Computed values

Formula; Space group; Method; Result
AlGaAs2; Cm; GFN1-xTB (tight binding); cell volume (24 atoms) 546.9 Å³
GaAlN2; R-3m; DFT-PBEsol; "conventional cell volume (hexagonal axes) 106.3 Å³; number of atoms in the cell 12; volume per atom 8.861 Å³"
Pb2VO4; I4/mmm; DFT-r2SCAN; "conventional cell volume (14 atoms) 195.3 Å³; volume per atom 13.95 Å³"
indium(II) telluride; Pm-3m; DFT-PBE; "cell volume 57.81 Å³; number of formula units Z 1"
KAu11Ga20; P-3m1; r²SCAN+rVV10; unit cell volume (32 atoms) 628.2 Å³
LiPbGaF6; P-31c; DFT-r2SCAN; "cell volume 243.2 Å³; number of atoms in the cell 18"
VZnGa2; I-4m2; DFT-r2SCAN; "cell volume 114.1 Å³; number of formula units Z 2"
ilmenite-type zinc tin trioxide; -; optB88-vdW; "unit cell volume (hexagonal axes) 352.9 Å³; number of atoms in the cell 30"
AgCu3Al6; P3m1; AM05; "volume of the conventional unit cell 152.4 Å³; number of atoms in the cell 10; volume per atom 15.24 Å³"
Ag3ZnIn2; P4/mmm; DFT (LDA); unit cell volume (6 atoms) 106.5 Å³
Ga3AlPSb3; Pmm2; PET-MAD-S 1.6 (machine-learned potential); "unit cell volume 213.1 Å³; number of formula units Z 1"
NiScRhO5; P21/c; DFT-HSE06; conventional cell volume (Z = 8) 631.0 Å³